{"compound": "Mg2AuN", "space_group": "R3m, rhombohedral", "method": "PET-MAD-S 1.6 (machine-learned potential)", "volume of the conventional unit cell (hexagonal axes) [Å³]": 171.4, "number of atoms in the cell": 12}
{"compound": "Hf2TiVO8", "space_group": "Cm, monoclinic", "method": "CHGNet 0.3.0 (machine-learned potential)", "unit cell volume [Å³]": 321.5, "number of atoms in the cell": 24}
{"compound": "ZrTiGe2O8", "space_group": "Immm, orthorhombic", "method": "WC", "volume of the conventional unit cell [Å³]": 257.2, "number of formula units Z": 2}
{"compound": "Nb2NiRuSn2", "space_group": "I-42d, tetragonal", "method": "r²SCAN", "unit cell volume [Å³]": 449.3, "number of atoms in the cell": 24}
{"compound": "CaTaO2", "space_group": "C2/m, monoclinic", "method": "r²SCAN", "unit-cell volume (8 atoms) [Å³]": 94.12}
{"compound": "TiNi2Pd", "space_group": "P4/mmm, tetragonal", "method": "r²SCAN", "cell volume V (Z = 1) [Å³]": 50.24, "volume per atom [Å³]": 12.56}
{"compound": "Co2NiAl", "space_group": "I4/mmm, tetragonal", "method": "GGA-PBEsol", "volume of the unit cell (8 atoms) [Å³]": 87.56}
{"compound": "LaRhSi", "space_group": "P213, cubic", "method": "r²SCAN", "cell volume V (Z = 4) [Å³]": 261.1}